First-principles data

According to DFT-LDA, AgCuAl3 [P3m1] has a unit cell volume (Z = 1) of 77.97 Å³ and a volume per atom of 15.59 Å³.

According to r²SCAN, In₃GaO₆ [Pnma, no. 62] has a unit cell volume of 496.8 Å³ and a number of formula units Z of 4.

At the GGA-PBEsol level, CsKNb₂O₆ [P4/mmm, no. 123] shows a unit cell volume of 132.2 Å³ and a number of atoms in the cell of 10.

At the r²SCAN level, Cu₃PO₄ [I4̄2m, no. 121] shows a unit cell volume of 178.4 Å³ and a number of formula units Z of 2.